Calculated properties

Rh8LaCa3 [R3m] was studied in r²SCAN, where its formation energy equals -0.52 eV/atom.
K4H3F [I4/mmm] was studied in r²SCAN, where its formation energy equals -0.94 eV/atom.
actinium phosphide [Fm-3m] was studied in r²SCAN, where its formation energy equals -1.75 eV/atom.
MnHg3Br8 [R-3m] was studied in r2SCAN+U+rVV10, where its formation energy equals -0.70 eV/atom.
Within MACE-MPA-0 (machine-learned potential), SnZrCu4S6 [Cm] is found to have a formation energy of -0.56 eV/atom.
Within HSE, HfNb2N [P4/nmm] (remark: doubtful: it includes the strain energy of another functional's geometry) is found to have a formation energy of -0.85 eV/atom.
holmium sesquioxide [C2/m] was studied in r²SCAN, where its formation energy equals -3.90 eV/atom. Experiment gives Ho2O3 (C-type, Ia-3) a formation enthalpy of -1880.7 kJ/mol (298 K).
Ba2PbCeO6 [R-3] was studied in r²SCAN, where its formation energy equals -2.70 eV/atom.
BaB2HfO6 [R-3] was studied in HSE, where its formation energy equals -3.15 eV/atom.
GaZn2Ag4Mg [P4/mmm] was studied in MACE-MPA-0 (machine-learned potential) (remark: doubtful: it relaxed to a cell whose proportions differ from the given one's by over 8%), where its formation energy equals -0.09 eV/atom.
Pb2LiNaS3 [Cm] was studied in GGA-PBEsol, where its formation energy equals -0.79 eV/atom.
Mo2NbHfC4 [Cmmm] was studied in r²SCAN, where its formation energy equals -0.40 eV/atom.
Within r2SCAN+U, Ti3Na2Cl8 [C2/m] is found to have a formation energy of -1.94 eV/atom.
Rb2IBrF2 [Cmcm] was studied in r²SCAN, where its formation energy equals -2.02 eV/atom.
Within GGA-PBEsol, Y2FeGa6 [Fm-3m] is found to have a formation energy of -0.56 eV/atom.
Within r²SCAN, La5Ni [Cm] is found to have a formation energy of -0.05 eV/atom.